Computed values

| formula | symmetry | case | functional | remark | result |
|---|---|---|---|---|---|
| orthorhombic Sr2LiAgIn4Sn2 | Amm2, No. 38 | 1 + 1 superlattice | PET-OMat-S (machine-learned potential) | - | ΔH_f -0.38 eV atom⁻¹ |
| CaFe2O4-type MgAl2O4 | - | Mg_Al defect, site 4c at 0.06 0.25 0.38, in the growth that favours it most | r²SCAN with HSE06 band edges | further charges may be stable | formation energy (charge 0, Fermi level at VBM) 1.47 eV; formation energy (charge -1, Fermi level at VBM) 3.00 eV |